| Crystal | Symmetry | Theory | Result |
|---|---|---|---|
| germanium monosulfide | P6̄m2 | r²SCAN | cell volume 39.59 Å³; number of formula units Z 1 |
| praseodymium nickel arsenide (PrNiAs₂) | P4/nmm | PBEsol | cell volume (Z = 2) 153.7 Å³; volume per atom 19.21 Å³ |
| SbScSeSTe | Cm | rVV10 | cell volume 554.9 Å³; number of formula units Z 4; volume per atom 27.74 Å³ |
| Lu2SnTe4 | P63/mmc | r2SCAN+rVV10 | cell volume 458.9 Å³; number of formula units Z 2 |
| NiAs-type barium monoxide | - | optB88-vdW | cell volume (Z = 2) 83.79 Å³; volume per atom 20.95 Å³ |
| intermetallic Sc₂MgHf | R3̄m | r²SCAN | cell volume (hexagonal axes) 284.3 Å³; number of atoms in the cell 12; volume per atom 23.69 Å³ |
| BaHgGe₂O₆ | P3̄1m | r²SCAN | cell volume 146.5 Å³; number of formula units Z 1; volume per atom 14.65 Å³ |
| gold tin antimonide (AuSn₂Sb) | R3̄m | PBEsol | cell volume (hexagonal axes, 12 atoms) 301.6 Å³; volume per atom 25.13 Å³ |
| intermetallic PtPd₂ | Cmcm | EAM (force field) | cell volume (Z = 4) 175.8 Å³; volume per atom 14.65 Å³ |
| intermetallic TiMoAl₆ | C2/m | r²SCAN | cell volume (Z = 2) 242.2 Å³ |
| Ta₂ZrSi₃C₆ | P3m1 | HSE12s | cell volume 149.6 Å³; number of atoms in the cell 12; volume per atom 12.46 Å³ |
| tetragonal germanium phosphide | I4mm | OFR2 | cell volume 70.68 Å³; number of atoms in the cell 4 |
| intermetallic ScTiCo₄ | F4̄3m | r²SCAN | cell volume (Z = 4) 313.2 Å³ |
| CeLuB6C6 | R3m | PBEsol | cell volume (hexagonal axes, 42 atoms) 392.9 Å³; volume per atom 9.355 Å³ |
| Bi₄Te₂S | R3̄m | r2SCAN+rVV10 | cell volume (hexagonal axes, 21 atoms) 686.3 Å³ |
| magnesium hafnium nitride (MgHf₄N₅) | I4/m | r²SCAN | cell volume (20 atoms) 226.4 Å³ |
| yttrium carbide (Y₃C) | R3̄m | PBEsol | cell volume (hexagonal axes, 12 atoms) 294.8 Å³ |
| CaMgLa2O5 | Immm | r²SCAN | cell volume 265.1 Å³; number of atoms in the cell 18; volume per atom 14.73 Å³ |
| strontium palladium fluoride (SrPdF₆) | R3̄ | r²SCAN | cell volume (hexagonal axes) 303.6 Å³; number of atoms in the cell 24 |
| TiPt2Se4Te2 | P-3m1 | HSE06+D3(BJ) | cell volume (9 atoms) 191.8 Å³; volume per atom 21.31 Å³ |
| Ac(CN₂)Cl | P2₁/m | HSE06 | cell volume 173.5 Å³; number of formula units Z 2 |
| HfTi3Au4 | Fmm2 | PBEsol | cell volume 543.9 Å³; number of atoms in the cell 32 |
| BCN | Pm | r2SCAN+rVV10 | cell volume (Z = 4) 104.9 Å³; volume per atom 8.740 Å³ |
| intermetallic Ti₄Cu | I4/mmm | r2SCAN+SOC | cell volume 160.7 Å³; number of formula units Z 2 |